Calculated properties

[r²SCAN] SnNiSbAs (space group P1̄, #2): volume of the unit cell = 348.3 Å³, number of atoms in the cell = 16
[r2SCAN+rVV10] Ta₂MnTe₆ (space group C2/m, #12): cell volume V (Z = 2) = 483.8 Å³, volume per atom = 26.88 Å³
[HSE12s] InV₃ (space group Pm3̄n, #223) (remark: doubtful): conventional cell volume = 140.9 Å³, number of formula units Z = 2
[r²SCAN] Ga₂Zn₂Hf₃ (space group Immm, #71): unit cell volume = 244.9 Å³, number of formula units Z = 2
[MACE-MPA-0 (machine-learned potential)] AlAgSe₂ (space group Pna2₁, #33): conventional cell volume (Z = 4) = 408.2 Å³
[rev-vdW-DF2] InGaAlS3 (space group Cm): unit cell volume (24 atoms) = 559.8 Å³
[GGA-PBEsol] Al₂In₂PSbAs₂ (space group Pm, #6): unit cell volume = 208.7 Å³, number of formula units Z = 1
[GGA-PBEsol] ScRbS₂ (space group R3̄m, #166): conventional cell volume (hexagonal axes) = 282.5 Å³, number of atoms in the cell = 12, volume per atom = 23.55 Å³
[GGA-PBEsol] TaNbO3 (space group Cm): cell volume V (Z = 4) = 226.2 Å³
[GGA-PBEsol] Cd5HgSSe5 (space group R3): cell volume V (hexagonal axes) = 994.8 Å³, number of formula units Z = 3, volume per atom = 27.63 Å³
[r²SCAN] SmNaSe₂ (space group R3̄m, #166): unit-cell volume (hexagonal axes) = 319.7 Å³, number of formula units Z = 3
[GGA-PBE] Fe2Si (space group P-3m1): cell volume = 64.74 Å³, number of formula units Z = 2